r2SCAN gives Bi2Mo3O12 [P21/c] an elastic stiffness C11 of 149 GPa, an elastic stiffness C12 of 35.3 GPa, an elastic stiffness C13 of 24.7 GPa, an elastic stiffness C22 of 99.2 GPa, an elastic stiffness C23 of 23.8 GPa and an elastic stiffness C33 of 78.5 GPa.
r2SCAN gives PdRhSr2Ba6 [Fm-3m] a mean atoms-in-molecules (AIM) charge on Ba of 0.84 e, a mean atoms-in-molecules (AIM) charge on Sr of -0.76 e, a mean atoms-in-molecules (AIM) charge on Rh of -1.90 e and a mean atoms-in-molecules (AIM) charge on Pd of -1.61 e.
PBEsol predicts that Cu6Pd2AuPt3 [I4mm] ((100) plane strained biaxially by -1.5%) has an average volume per atom of 13 Å^3/atom.
r2SCAN predicts that CsRbLi2Zn2S4 [C2] has an enthalpy of formation of -1.3 eV atom⁻¹.
r2SCAN predicts that the neutral calcium vacancy (V_{Ca}) in Cd3CaO4 [P4/mmm] (simulation box of 32 atoms) has a density of electronic states g(E) within roughly 0.4 eV on either side of the Fermi level of 0.580 states/eV per atom.
r2SCAN predicts that In2Pt9Nb [P4/mmm] has a perceptual lightness L* of 84, a CIE a* of -2, a CIE b* of 3 and a CIE 1976 a,b chroma of 4.
r2SCAN + SOC predicts that valence-band holes in TaAg3Te4 [P-43m] has a peak relaxation-time-normalized power factor at 300 K with S at least 100 μV K⁻¹ in absolute value of 6.7 ×10¹⁰ W/(m K² s).
r2SCAN gives La3Cu2Al7 [R-3m] an electronic density of states at the Fermi level N(EF) of 0.45 per eV per atom.
r2SCAN+rVV10 with HSE06 band edges gives monoclinic SrNb2O6(011) on top of monoclinic Ba2Bi2O5(100) a valence band offset ΔEv (positive if lower in Ba2Bi2O5) of -1.18 eV and a conduction band offset ΔEc (positive if lower in Ba2Bi2O5) of 0.603 eV.
r2SCAN with HSE06 band edges predicts that the strontium vacancy (V_{Sr}) in TiSrN2 [P4/nmm] (remark: further charges may be stable) has a number of unpaired spins in charge state +1 of 1 and a number of unpaired spins in charge state -2 of 0.00.
PBEsol+DMFT at 600 K with a fixed double counting, paramagnetic predicts that Ti4BN2 [Cmcm] has a paramagnetic DMFT band gap of 0.0 eV, a DMFT mass enhancement of 1.16, a γ_DMFT per f.u. of 7.0 mJ/(mol K²), a largest instantaneous local magnetic moment along one axis from DMFT of 1.52 Bohr magnetons and a largest screened local moment along one axis from paramagnetic DMFT of 0.08 Bohr magnetons.
r2SCAN predicts that SnInNi3S2 [R-3m] (remark: metallic, and in good metals electrons carry most of the heat) has a bulk modulus divided by modulus of rigidity of 2.17, a longitudinal acoustic velocity of 4.33 km/s, a transverse acoustic velocity of 2.31 km/s, a Debye sound velocity vD of 2.58 km/s, a Debye temperature θD of 304 K and a glass limit of κ_lat of 0.78 W/m·K.
r2SCAN gives Na4BiIn3S8 [R-3m] a hole effective mass mh* in the (001) plane of 0.87 m0 and a c-axis hole mass mh,c of 7.1 m0.
r2SCAN + SOC gives conduction electrons in AlCdCuS3 [Cm] a S (300 K, doping 1e+18 cm⁻³) of -296 μV K⁻¹, a S (300 K, doping 1e+19 cm⁻³) of -123 μV K⁻¹ and a S (300 K, doping 1e+20 cm⁻³) of -34 μV K⁻¹.
PBEsol gives TlYSSe [P-6m2] (uniaxial [0001] strain of -2.4%) a lowest optical phonon frequency at Γ (imaginary shown as negative) of 38.21 cm^-1, a ⟨ε∞⟩ of 8.218, a n_avg (long-wavelength limit, mean over directions) of 2.867 and a linear birefringence (e-ray index minus o-ray index) of 0.116.
r2SCAN+rVV10 gives U2CeRb3S6 [C2/m] a saturation magnetization of 0.24 T.
r2SCAN gives Co21W2B6 [Fm-3m] a d ln μ/d ln V of the magnetic moment μ of 1.60 and a bulk modulus B of 256 GPa.
r2SCAN gives AuPd8V2 [C2/m] a d ln μ/d ln V of the magnetic moment μ of 1.72 and a bulk modulus B of 176 GPa.
r2SCAN+rVV10 predicts that Sc6CoI10 [P-1] has a calculated min. direct gap of 0.47 eV and a calculated fundamental gap including spin–orbit effects of 0.42 eV.
PET-OMat-S (machine-learned potential) predicts that CuCd4O5 [R3m] (under 8 GPa) has an average volume per atom of 15 Å^3/atom.
r2SCAN with HSE06 band edges gives AlAgO2 [Pna2_1] (remark: only lower bounds) a p-type doping limit above the VBM of -0.23 eV and an n-type doping limit (E_CBM − EF) of 0.15 eV.
r2SCAN predicts that ZnCu3Nb2 [P6_3/mmc] has a perceptual lightness L* of 83, a CIE a* of -2, a CIE b* of 6 and a CIE 1976 a,b chroma of 6.
r2SCAN with HSE06 band edges gives the selenium vacancy (V_{Se}) in BeAg2SiSe4 [I-4] (optimal growth conditions for forming the defect) an E_form at the VBM (q = +2) of 0.72 eV, an E_form at the VBM (q = +1) of 1.61 eV, an E_form at the VBM (q = 0) of 1.82 eV, an E_form at the VBM (q = -1) of 3.85 eV and an E_form at the VBM (q = -2) of 6.13 eV.
r2SCAN predicts that BaTiN2 [P4/nmm] has a ρ of 5.546 g/cc, a ⟨dNN⟩ of 2.136 Å, a unit cell dimension a of 3.985 Å, a cell parameter along the c axis of 8.039 Å and an avg. NN distance at the Ti site (5 neighbors) of 2.036 Å.